When the Ti-Ta-Pd compound Ti2TaPd8 (space group C2/m, No. 12) is calculated with r²SCAN, the ε″ (interband, 0.5 eV) is 53, the ε″ (interband, 0.75 eV) is 48, the ε″ (interband, 1 eV) is 34, the ε″ (interband, 1.25 eV) is 28, the ε″ (interband, 1.5 eV) is 26 and the ε″ (interband, 2 eV) is 28.

We ran r²SCAN on a Fe5Ge2B(110) slab (space group I4/mcm, No. 140) and found that its electron work function is 4.48 eV.